triclinic VFeRu₃ [P-1, triclinic] by r2SCAN meta-GGA => principal component of the electric field gradient at the vanadium site 1.91 ×10²¹ V/m², η_Q(V) 0.23, magnitude of C_Q(V) 2.40 MHz, frequency of the uppermost V NQR line 0.512 MHz, principal component of the electric field gradient at the iron site -1.67 ×10²¹ V/m², η_Q(Fe) 0.85
monoclinic BaMo₂TeO₉ [P2₁, monoclinic] by r2SCAN meta-GGA => electron occupation of the 5p subshell per barium atom 5.9, centre of gravity of the occupied Ba 5p states with respect to the top of the valence band -10.23 eV, electron occupation of the 4d subshell per molybdenum atom 3.4, centre of gravity of the occupied Mo 4d states with respect to the top of the valence band -3.95 eV, electron occupation of the 5s subshell per tellurium atom 1.4, centre of gravity of the occupied Te 5s states with respect to the top of the valence band -7.64 eV
monoclinic C₂H₁₀Li₂N₂O₈S₂ [C2/c, monoclinic], hole transport by r2SCAN with spin–orbit coupling (remark: The holes are so heavy that they may hop rather than move in bands, which the calculation assumes) => thermoelectric power at 900 K and a carrier density of 1e+18 cm⁻³ 917 μV/K, thermoelectric power at 900 K and a carrier density of 1e+19 cm⁻³ 719 μV/K, thermoelectric power at 900 K and a carrier density of 1e+20 cm⁻³ 520 μV/K, thermoelectric power at 900 K and a carrier density of 1e+21 cm⁻³ 321 μV/K
orthorhombic LaPd₃Al₅ [Cmcm, orthorhombic] by r2SCAN meta-GGA => electron occupation of the 5d subshell per lanthanum atom 1.9, barycentre of the filled part of the La 5d band referenced to the Fermi energy -1.96 eV, electron occupation of the 4f subshell per lanthanum atom 0.1, barycentre of the filled part of the La 4f band referenced to the Fermi energy -1.61 eV, electron occupation of the 4d subshell per palladium atom 9.3, barycentre of the filled part of the Pd 4d band referenced to the Fermi energy -4.04 eV
monoclinic Mg₄SnSe₆ [Cc, monoclinic], hydrogen interstitial defect, at the defect's most favorable μ limit by r2SCAN+rVV10 with HSE06 band edges => defect formation energy of the +1 charge state for E_F at the valence band edge -0.06 eV, defect formation energy of the -1 charge state for E_F at the valence band edge 3.52 eV
rhombohedral Sr₂AuAs [R-3m, rhombohedral] by r2SCAN+rVV10 => shear modulus μ 19.0 GPa, Young's modulus E 47.9 GPa, ν 0.26, density 5.86 g/cm^3, bulk modulus of elasticity 31.0 GPa, A^U 2.8
tetragonal Cs₃Pd₂Cl₇ [I4/mmm, tetragonal] by HSE06 hybrid DFT => computed minimum vertical gap between the valence and conduction bands 2.20 eV
tetragonal SrNb₇O₉ [P4/mmm, tetragonal] by r2SCAN meta-GGA => shear modulus μ 126 GPa, Young's modulus E 316 GPa, ν 0.26, density 6.77 g/cm^3, bulk modulus of elasticity 214 GPa, A^U 0.50